Simulation summary

* Co1 Ta1 Te2 (space group P2_1/c, No. 14): PBEsol+DMFT at 600 K with a fixed double counting magnetic-ion share of the DMFT DOS at the gap edge where that share is smaller (0 if gapless or if a wide band sets the gap) 0.0 %
* Co1 Fe3 Lu1 Y1 (space group R3m, No. 160), double counting: fixed, kelvin: 600: PBEsol+DMFT at 600 K with a fixed double counting magnetic-ion share of the DMFT DOS at the gap edge where that share is smaller (0 if gapless or if a wide band sets the gap) 0.0 %
* LuCu3Mn4O12 (space group Im-3): PBEsol+DMFT at 600 K magnetic-ion share of the DMFT DOS at the gap edge where that share is smaller (0 if gapless or if a wide band sets the gap) 0.0 %, site-averaged persistent magnetic moment μ_Mn in DMFT 2.7 Bohr magnetons
* antiperovskite Fe3PtN, double counting: fixed, kelvin: 600: PBEsol+DMFT at 600 K with a fixed double counting magnetic-ion share of the DMFT DOS at the gap edge where that share is smaller (0 if gapless or if a wide band sets the gap) 0.0 %